formula, space group, system, theory, remark, result
Cd₃BeS₄, "I4̄2m, no. 121", "beryllium diffusing interstitially, ion charge: 2, path: the easiest", HSE06 on a learned potential's paths, -, migration energy 1.35 eV
CoBi₂O₆, "P3̄1m, no. 162", "uniaxial [0001] strain of +2.4%, laterally clamped", r2SCAN, doubtful: two programs disagree under PBEsol, average nearest-neighbour interatomic distance 2.136 Å; distance from oxygen to the closest atom in its first coordination shell 2.135 Å; distance from oxygen to the furthest atom in its first coordination sphere 2.142 Å
Ba₂Mn(HPO₄)₂(H₂PO₄)₂, "P2₁/c, no. 14", -, r²SCAN+U, -, calculated energy gap 4.82 eV
ScWO4, Cmmm, -, r²SCAN+U, -, bulk modulus K 218 GPa
Cd3(BO3)2, Pnnm, "(010) surface, ending in O over B, 2 O and 3 Cd", r2SCAN, -, specific surface energy 1.23 J m⁻²
CuNiF₄, "Cmmm, no. 65", -, r²SCAN+U, -, calculated min. direct gap 0.44 eV
Mg₄AgAu₁₅, "P4/mmm, no. 123", -, r2SCAN, -, imaginary dielectric function ε2 (interband only) at 3 eV 8.6; imaginary dielectric function ε2 (interband only) at 5 eV 4.2
junction between PbSnO₃ and BaTiO₃ on PrScO₃(001), -, -, a dielectric-dependent hybrid + SOC, this method failed a lab check: barrier for electrons, ΔEc (second layer relative to the first layer) -0.201 eV